Simulation summary

According to r²SCAN+rVV10, cubic Fr₂NaGdI₆ [No. 225] has a Weiss temperature θW of -0.85 K.
According to DFT-r2SCAN, orthorhombic CuHg₂InS₄ [No. 31] has a vibrational contribution to the free energy at 50 K of 29 meV per atom, a vibrational contribution to the free energy at 100 K of 23 meV per atom, a vibrational contribution to the free energy at 200 K of -1 meV per atom, a vibrational contribution to the free energy at 298 K of -36 meV per atom, a vibrational contribution to the free energy at 600 K of -186 meV per atom and a vibrational contribution to the free energy at 1000 K of -443 meV per atom.
According to DFT-HSE06, a trigonal SrMg₂As₂(0001) slab [No. 164] (top layer Mg, then As, from the bulk band edges) has a valence band maximum below the vacuum level of 4.12 eV.
According to r²SCAN+U, MgFe4V2O12 [Cm] has a largest site-resolved magnetic moment of 3.79 μB, a volume magnetization μ0M of 0.00 T and a ferromagnetic stabilization energy relative to the lowest competing magnetic order of -209 meV per magnetic atom.
At the r²SCAN with HSE06 band edges level, a nitrogen-site vacancy (VN) in tetragonal SrMg₃TiN₄ [No. 88] (at (0.08, 0.08, 0.69), Wyckoff 16f) shows a (+3/+2) defect level above the top of the valence band of 0.65 eV, a (+3/+2) defect level below the bottom of the conduction band of 2.95 eV, a (+2/+1) defect level above the top of the valence band of 1.38 eV, a (+2/+1) defect level below the bottom of the conduction band of 2.22 eV, a (+1/0) defect level above the top of the valence band of 2.40 eV and a donor ionization energy (+1/0) of 1.19 eV.
According to DFT-r2SCAN, trigonal La₃Ni₂Ru₂P₄ [No. 164] has a wavelength of the dip in R(λ) of 690 nm and a R_min at the reflectivity dip of 39 %.
At the DFT-r2SCAN level, Sr2Cu3InGe4 [P-4m2] shows an electronic density of states at the Fermi level N(EF) of 0.30 per eV per atom.
According to r²SCAN+rVV10, Sr2NiCuSb2 [P-6m2] has a bulk modulus K of 60 GPa.
According to DFT-r2SCAN, Sc2NiS [Cmcm] (remark: metallic, and in good metals electrons carry most of the heat) has a K/G of 2.17, a longitudinal sound velocity of 6.21 km s⁻¹, a transverse acoustic velocity of 3.32 km s⁻¹, an average sound speed v_avg of 3.71 km s⁻¹, a Debye characteristic temperature of 428 K and a minimum lattice contribution to the thermal conductivity of 1.1 W/mK.
According to r²SCAN+SOC, the (010) surface of ScBiS2 [C2/c] (9.1 Å film) has a vacuum work function of 4.54 eV.
According to DFT-r2SCAN, a cubic Ca₆Sn₂NF(1 1 1) slab [No. 225] has an E_surf of 0.74 J m-2.
At the r²SCAN+rVV10 with HSE06 band edges level, the aluminum(100)/1L zirconium triselenide contact (remark: the sheet didn't stay whole; this method failed a lab check: a barrier's change between two contacts, against spectra) shows a Schottky barrier to the conduction band of 0.175 eV and a Schottky barrier to the valence band of 1.049 eV.
According to DFT-r2SCAN, rhombohedral Hf₂V₃Pt [No. 166] has an optical absorption per unit volume of a small spherical particle in water between 400 and 700 nm of 13 μm²/μm³ and an optical absorption per unit volume of a small spherical particle in water between 700 and 1350 nm of 3.3 μm²/μm³.
At the DFT (LDA) level, a tetragonal Pb₂SeTe(1 0 1) slab [No. 141] (slab thickness = 11.2 Å) shows a valence band maximum below the vacuum level of 4.74 eV.
At the PET-OMat-S (machine-learned potential) level, HfNiGa [P-62m] (-1.5% biaxial strain in the (0001) plane) shows a strain energy of 2.218 meV per atom and an average of the two in-plane principal stresses (tension taken as positive) of -1.419 GPa.
According to DD-RSH-CAM, chromium on the copper site (CrCu) in orthorhombic CuBSe₂ [No. 33] has a (+1/0) defect level above the top of the valence band of 0.98 eV and a donor ionization energy (+1/0) of 1.90 eV.